We ran PBEsol on a neutral vacancy on the As sublattice (V<sub>As</sub>) (site 1 of 2) in Y<sub>8</sub>GeAs<sub>4</sub>S<sub>3</sub> [R-3m] (32 atoms per supercell, pure elements as reference) and found that its E<sub>form</sub> is 3.56 eV. When a neutral Ge antisite on the C site (Ge<sub>C</sub>) in Hf<sub>4</sub>C<sub>2</sub>SiGe [P-6m2] (32 atoms per supercell, pure elements as reference) is calculated with PBEsol, the E<sub>form</sub> is 3.73 eV. We ran PBEsol on a neutral vacancy on the C sublattice (V<sub>C</sub>) in Mo<sub>2</sub>C (molybdenum carbide) [Pnnm] (24-atom cell, Mo-rich growth conditions) and found that its E<sub>form</sub> is 0.66 eV. We ran r2SCAN+rVV10 on a neutral vacancy on the Cu sublattice (V<sub>Cu</sub>) in Cu<sub>3</sub>InTe<sub>4</sub> (copper indium telluride) [P-4m2] (Cu-rich regime) and found that its E<sub>form</sub> is 0.64 eV. We ran r2SCAN+D3(BJ)-ATM+SOC on a neutral Se antisite on the Sn site (Se<sub>Sn</sub>) in a sheet of PdSnSe<sub>4</sub> (palladium tin selenide) (36 atoms per supercell, pure elements as reference) (remark: doubtful: it includes the strain energy of another functional's geometry) and found that its E<sub>form</sub> is 2.01 eV. We ran r2SCAN on a neutral vacancy on the As sublattice (V<sub>As</sub>) in Pd<sub>5</sub>InAs (palladium indium arsenide) [P4/mmm] (As-rich regime) and found that its E<sub>form</sub> is 3.17 eV. When a neutral vacancy on the Si sublattice (V<sub>Si</sub>) (site 5 of 5) in GeSi<sub>11</sub> [P31m] (36-atom cell, Si-rich growth conditions) is calculated with LAK (remark: doubtful: it includes the strain energy of another functional's geometry), the E<sub>form</sub> is 4.03 eV. We ran r2SCAN on a neutral vacancy on the Ca sublattice (V<sub>Ca</sub>) in CaIn<sub>5</sub>O<sub>8</sub> (calcium indium oxide) [F-43m] (56 atoms per supercell, pure elements as reference) (remark: doubtful) and found that its E<sub>form</sub> is 4.72 eV. When a neutral Cu interstitial (Cu<sub>i</sub>) in Au-Cu-Sn compound AuCu<sub>5</sub>Sn<sub>4</sub> [P1] (30 atoms per supercell, pure elements as reference) is calculated with r2SCAN, the E<sub>form</sub> is 0.12 eV. When a neutral vacancy on the Sb sublattice (V<sub>Sb</sub>) in Al<sub>3</sub>AsSb<sub>2</sub> [I-4m2] (54 atoms per supercell, pure elements as reference) is calculated with r2SCAN (remark: doubtful), the E<sub>form</sub> is 3.68 eV. We ran r2SCAN on a neutral Al vacancy in Al8SbAs7 [F-43m] (site 16e at 0.13 0.13 0.13, Al-rich) and found that its E<sub>form</sub> is 3.71 eV. We ran r2SCAN+rVV10 on a neutral Se vacancy in Lu2CdSe4 [Fd-3m] (Se-rich) and found that its E<sub>form</sub> is 3.65 eV. When a neutral vacancy on the O sublattice (V<sub>O</sub>) in brucite (Mg(OH)<sub>2</sub>) (O-rich regime) is calculated with r2SCAN+rVV10, the E<sub>form</sub> is 4.28 eV. When a neutral vacancy on the Bi sublattice (V<sub>Bi</sub>) in Mn-Pd-Bi compound MnPd<sub>6</sub>Bi [P4/mmm] (32 atoms per supercell, pure elements as reference) is calculated with PBEsol, the E<sub>form</sub> is 2.70 eV. We ran r2SCAN+rVV10 on a neutral vacancy on the Zn sublattice (V<sub>Zn</sub>) in Zn<sub>4</sub>Te<sub>3</sub>Se [P-43m] (Zn-rich regime) and found that its E<sub>form</sub> is 2.62 eV. We ran r2SCAN+rVV10 on a neutral Sb vacancy in RbYbSb [P4/nmm] (Sb-rich) and found that its E<sub>form</sub> is 4.25 eV.